Calculated properties

Mg3Ti2O7 [Cmc21, orthorhombic] was studied in r²SCAN, where its rms displacement of Mg along the a axis at 298 K equals 0.086 angstrom, its r.m.s. amplitude of vibration of magnesium parallel to the b axis at 298 K equals 0.081 angstrom, its rms thermal displacement of Mg atoms parallel to c at 298 K equals 0.079 angstrom, its rms displacement of Ti along the a axis at 298 K equals 0.064 angstrom, its r.m.s. amplitude of vibration of titanium parallel to the b axis at 298 K equals 0.065 angstrom and its rms thermal displacement of Ti atoms parallel to c at 298 K equals 0.062 angstrom.
A copper interstitial defect in a-Ta28.57O71.43 was studied in HSE06 (remark: this method failed its lab check; a learned potential made the glass), where its standard deviation of the thermodynamic transition level ε(+3/+2) with respect to the VBM, over sites equals 0.19 eV and its standard deviation of the thermodynamic transition level ε(+2/+1) with respect to the VBM, over sites equals 0.30 eV.
Within r²SCAN, CaNiCuSi [R3m] is found to have a first-neighbor distance r(Ni–Si) of 2.32 angstrom, a first-neighbor distance r(Cu–Si) of 2.39 angstrom and a first-neighbor distance r(Ca–Ni) of 2.84 angstrom.
Tl2TaBr2Cl4 [C2/m, monoclinic] was studied in r²SCAN+rVV10, where its first-neighbor distance r(Ta–Cl) equals 2.39 angstrom, its first-neighbor distance r(Ta–Br) equals 2.59 angstrom and its first-neighbor distance r(Tl–Br) equals 3.40 angstrom.